Simulation summary

Calculations on Lu2Hf2O7 (space group P1) with DFT-HSE06 yield a unit cell volume of 274.1 Å³ and a number of atoms in the cell of 22. Calculations on VCu₃ (space group Pm-3m) with optB88-vdW yield a unit cell volume of 51.16 Å³ and a number of atoms in the cell of 4.